First-principles data

r2SCAN+U run on RbCo2F6 (C2/m) finished: EFG V_zz (Co) = 11.4 ×10²¹ V/m², electric field gradient asymmetry η at the cobalt nucleus = 0.97, magnitude of the Co quadrupole coupling constant = 115 MHz, Co NQR frequency ν_NQR (highest line) = 22.2 MHz
DFT (r2SCAN) run on Pb2In3RhLa3 (P-62m) finished: EFG V_zz (In) = -14.4 ×10²¹ V/m², electric field gradient asymmetry η at the indium nucleus = 0.09, magnitude of the In quadrupole coupling constant = 268 MHz, In NQR frequency ν_NQR (highest line) = 44.6 MHz, EFG V_zz (Pb) = -44.8 ×10²¹ V/m², electric field gradient asymmetry η at the lead nucleus = 0.00
DFT (r2SCAN) run on Pd7ZrAs2 (I4/mmm) finished: EFG V_zz (Zr) = -0.23 ×10²¹ V/m², electric field gradient asymmetry η at the zirconium nucleus = 0.00, magnitude of the Zr quadrupole coupling constant = 0.983 MHz, Zr NQR frequency ν_NQR (highest line) = 0.295 MHz, EFG V_zz (As) = 3.80 ×10²¹ V/m², electric field gradient asymmetry η at the arsenic nucleus = 0.00
DFT (r2SCAN) run on CaNi2Zn2 (I4/mmm) finished: EFG V_zz (Ca) = 0.86 ×10²¹ V/m², electric field gradient asymmetry η at the calcium nucleus = 0.00, magnitude of the Ca quadrupole coupling constant = 0.845 MHz, Ca NQR frequency ν_NQR (highest line) = 0.181 MHz
DFT (r2SCAN) run on GaIrFe2 (P4/mmm) finished: EFG V_zz (Fe) = -6.21 ×10²¹ V/m², electric field gradient asymmetry η at the iron nucleus = 0.22, EFG V_zz (Ga) = 3.42 ×10²¹ V/m², electric field gradient asymmetry η at the gallium nucleus = 0.00, magnitude of the Ga quadrupole coupling constant = 14.2 MHz, Ga NQR frequency ν_NQR (highest line) = 7.08 MHz
r2SCAN+rVV10 run on Gd5CuBi3 (P63/mcm) finished: EFG V_zz (Cu) = -0.92 ×10²¹ V/m², electric field gradient asymmetry η at the copper nucleus = 0.00, magnitude of the Cu quadrupole coupling constant = 4.88 MHz, Cu NQR frequency ν_NQR (highest line) = 2.44 MHz, EFG V_zz (Bi) = 11.1 ×10²¹ V/m², electric field gradient asymmetry η at the bismuth nucleus = 0.47
DFT (r2SCAN) run on BiSrO3 (R-3) finished: EFG V_zz (Sr) = 2.65 ×10²¹ V/m², electric field gradient asymmetry η at the strontium nucleus = 0.00, magnitude of the Sr quadrupole coupling constant = 19.6 MHz, Sr NQR frequency ν_NQR (highest line) = 3.26 MHz, electric field gradient asymmetry η at the bismuth nucleus = 0.00
DFT (r2SCAN) run on Cu2ZrAs2 (P-3m1) finished: EFG V_zz (Zr) = -1.17 ×10²¹ V/m², electric field gradient asymmetry η at the zirconium nucleus = 0.00, magnitude of the Zr quadrupole coupling constant = 4.98 MHz, Zr NQR frequency ν_NQR (highest line) = 1.49 MHz, EFG V_zz (Cu) = 0.50 ×10²¹ V/m², electric field gradient asymmetry η at the copper nucleus = 0.00
DFT (r2SCAN) run on In2MgGe (P4/mmm) finished: EFG V_zz (Mg) = 0.11 ×10²¹ V/m², electric field gradient asymmetry η at the magnesium nucleus = 0.00, magnitude of the Mg quadrupole coupling constant = 0.537 MHz, Mg NQR frequency ν_NQR (highest line) = 0.161 MHz, EFG V_zz (In) = -3.29 ×10²¹ V/m², electric field gradient asymmetry η at the indium nucleus = 0.13
DFT (r2SCAN) run on TcLaSrN4 (P2_1/m) finished: EFG V_zz (Sr) = -5.75 ×10²¹ V/m², electric field gradient asymmetry η at the strontium nucleus = 0.17, magnitude of the Sr quadrupole coupling constant = 42.4 MHz, Sr NQR frequency ν_NQR (highest line) = 7.05 MHz, EFG V_zz (La) = -12.8 ×10²¹ V/m², electric field gradient asymmetry η at the lanthanum nucleus = 0.99
DFT (r2SCAN) run on Zr4WZn3 (P4/mmm) finished: EFG V_zz (W) = 21.9 ×10²¹ V/m², electric field gradient asymmetry η at the tungsten nucleus = 0.00
r2SCAN+rVV10 run on SnCuKTe3 (P2_1/m) finished: EFG V_zz (K) = -0.78 ×10²¹ V/m², electric field gradient asymmetry η at the potassium nucleus = 0.38, magnitude of the K quadrupole coupling constant = 1.14 MHz, K NQR frequency ν_NQR (highest line) = 0.584 MHz, EFG V_zz (Cu) = 2.19 ×10²¹ V/m², electric field gradient asymmetry η at the copper nucleus = 0.00
DFT (r2SCAN) run on Mg4Rh (I4/m) finished: EFG V_zz (Mg) = 1.24 ×10²¹ V/m², electric field gradient asymmetry η at the magnesium nucleus = 0.29, magnitude of the Mg quadrupole coupling constant = 5.98 MHz, Mg NQR frequency ν_NQR (highest line) = 1.76 MHz, EFG V_zz (Rh) = -1.53 ×10²¹ V/m², electric field gradient asymmetry η at the rhodium nucleus = 0.00
DFT (r2SCAN) run on NiCo6As4 (P-6m2) finished: EFG V_zz (Ni) = 4.53 ×10²¹ V/m², electric field gradient asymmetry η at the nickel nucleus = 0.00, magnitude of the Ni quadrupole coupling constant = 17.7 MHz, Ni NQR frequency ν_NQR (highest line) = 8.87 MHz
r2SCAN+rVV10 run on HfNaKBr6 (P-31c) finished: EFG V_zz (K) = -0.017 ×10²¹ V/m², electric field gradient asymmetry η at the potassium nucleus = 0.00, magnitude of the K quadrupole coupling constant = 0.025 MHz, K NQR frequency ν_NQR (highest line) = 0.012 MHz, EFG V_zz (Na) = 0.17 ×10²¹ V/m², electric field gradient asymmetry η at the sodium nucleus = 0.00
DFT (r2SCAN) run on Li2U3O15P2 (I4_1/amd) finished: EFG V_zz (Li) = -0.151 ×10²¹ V/m², electric field gradient asymmetry η at the lithium nucleus = 0.37, magnitude of the Li quadrupole coupling constant = 0.146 MHz, Li NQR frequency ν_NQR (highest line) = 0.074 MHz, EFG V_zz (P) = 1.17 ×10²¹ V/m², electric field gradient asymmetry η at the phosphorus nucleus = 0.08
r2SCAN+rVV10 run on RhH2F6 (C2/c) finished: EFG V_zz (Rh) = -16.1 ×10²¹ V/m², electric field gradient asymmetry η at the rhodium nucleus = 0.09, EFG V_zz (H) = 4.00 ×10²¹ V/m², electric field gradient asymmetry η at the hydrogen nucleus = 0.01, magnitude of the H quadrupole coupling constant = 0.277 MHz, H NQR frequency ν_NQR (highest line) = 0.208 MHz
r2SCAN+U run on Sn2NpTlCl8 (P-1) finished: EFG V_zz (Tl) = -7.78 ×10²¹ V/m², electric field gradient asymmetry η at the thallium nucleus = 0.35, EFG V_zz (Sn) = -14.8 ×10²¹ V/m², electric field gradient asymmetry η at the tin nucleus = 0.19
DFT (r2SCAN) run on SnPtV6 (Pm-3) finished: EFG V_zz (V) = 2.34 ×10²¹ V/m², electric field gradient asymmetry η at the vanadium nucleus = 0.36, magnitude of the V quadrupole coupling constant = 2.94 MHz, V NQR frequency ν_NQR (highest line) = 0.622 MHz, EFG V_zz (Sn) = 0.98 ×10²¹ V/m², electric field gradient asymmetry η at the tin nucleus = 0.00
r2SCAN+rVV10 run on Ba6As2N (P2_1/c) finished: EFG V_zz (As) = 3.98 ×10²¹ V/m², electric field gradient asymmetry η at the arsenic nucleus = 0.97, magnitude of the As quadrupole coupling constant = 29.9 MHz, As NQR frequency ν_NQR (highest line) = 17.2 MHz, EFG V_zz (N) = -1.11 ×10²¹ V/m², electric field gradient asymmetry η at the nitrogen nucleus = 0.96
DFT (r2SCAN) run on RhLiK3O4 (C2/c) finished: EFG V_zz (Li) = -0.115 ×10²¹ V/m², electric field gradient asymmetry η at the lithium nucleus = 0.75, magnitude of the Li quadrupole coupling constant = 0.111 MHz, Li NQR frequency ν_NQR (highest line) = 0.061 MHz, EFG V_zz (Rh) = 11.4 ×10²¹ V/m², electric field gradient asymmetry η at the rhodium nucleus = 0.18
DFT (r2SCAN) run on PdSe (P4_2/m) finished: EFG V_zz (Se) = -9.09 ×10²¹ V/m², electric field gradient asymmetry η at the selenium nucleus = 0.41
r2SCAN+U run on V2FeAg2RbO8 (P-3) finished: EFG V_zz (Fe) = -0.41 ×10²¹ V/m², electric field gradient asymmetry η at the iron nucleus = 0.09, EFG V_zz (V) = -1.15 ×10²¹ V/m², electric field gradient asymmetry η at the vanadium nucleus = 0.01, magnitude of the V quadrupole coupling constant = 1.45 MHz, V NQR frequency ν_NQR (highest line) = 0.310 MHz
DFT (r2SCAN) run on Al3CoTi12 (P4/mmm) finished: EFG V_zz (Co) = 1.77 ×10²¹ V/m², electric field gradient asymmetry η at the cobalt nucleus = 0.00, magnitude of the Co quadrupole coupling constant = 18.0 MHz, Co NQR frequency ν_NQR (highest line) = 3.86 MHz